Computed values

Na4ZnAs2 [R-3m] was studied in r2SCAN+rVV10, where its m<sub>e</sub>* in the ab plane equals 0.22 m_e and its m<sub>e</sub>*[001] equals 0.17 m_e. Within DFT (r2SCAN), K<sub>2</sub>U<sub>2</sub>MoO<sub>10</sub> [P2<sub>1</sub>/c] is found to have a m<sub>e</sub>*[001] of 14 m_e and an electron m* (∥ b) of 26 m_e.